Within MACE-MPA-0 (machine-learned potential), YNbO4 [P-4m2] is found to have a conventional cell volume of 70.75 Å³ and a number of formula units Z of 1.
Within r2SCAN+rVV10, α-PbO2-type H2Mg is found to have a volume of the unit cell (Z = 4) of 117.8 Å³.
CdIn2Se4 [I-4m2, No. 119] was studied in PBE+D3(BJ), where its volume of the conventional unit cell (Z = 2) equals 355.9 Å³.
Within DFT (LDA), Al3RuTi [P3m1, No. 156] is found to have a volume of the conventional unit cell (Z = 1) of 81.81 Å³ and a volume per atom of 16.36 Å³.
Within DFT-r2SCAN, Y2Ru3Si5 [Ibam] is found to have a unit-cell volume (40 atoms) of 648.4 Å³ and a volume per atom of 16.21 Å³.
Nb2ReTe6 [C2/m, No. 12] was studied in rev-vdW-DF2, where its unit cell volume equals 472.0 Å³ and its number of atoms in the cell equals 18.
rhombohedral MoS2 was studied in rVV10, where its cell volume (hexagonal axes) equals 165.7 Å³ and its number of atoms in the cell equals 9.
Within SCAN+rVV10, Nb2SbO7F [Cmmm] is found to have a unit cell volume (Z = 2) of 262.0 Å³ and a volume per atom of 11.91 Å³.
Zn6SSe3Te2 [P3m1] was studied in DFT (LDA), where its unit cell volume (12 atoms) equals 277.0 Å³.
Within DFT-PBEsol, AlGa2InO6 [R3, No. 146] is found to have a unit cell volume (hexagonal axes) of 302.4 Å³, a number of formula units Z of 3 and a volume per atom of 10.08 Å³.
GaIn3SSeTe2 [Cm, No. 8] was studied in r2SCAN+D3(BJ), where its unit cell volume (16 atoms) equals 502.5 Å³.
Within SevenNet-l3i5 (machine-learned potential), CrVO4 [Cmmm] is found to have a volume of the unit cell (12 atoms) of 122.7 Å³.
Ag2Co2Ir3 [Cm, No. 8] was studied in DFT-r2SCAN (remark: doubtful), where its unit-cell volume equals 203.0 Å³ and its number of atoms in the cell equals 14.
Within DFT (LDA), GaInO2 [R3m, No. 160] is found to have a volume of the conventional unit cell (hexagonal axes) of 170.2 Å³, a number of atoms in the cell of 12 and a volume per atom of 14.18 Å³.
Lu2IrNi3 [R-3m] was studied in DFT-PBEsol, where its cell volume V (hexagonal axes) equals 267.0 Å³ and its number of atoms in the cell equals 18.
Ag2ZnSnS4 [I-42m] was studied in DFT-PBEsol, where its volume of the conventional unit cell equals 354.7 Å³, its number of formula units Z equals 2 and its volume per atom equals 22.17 Å³.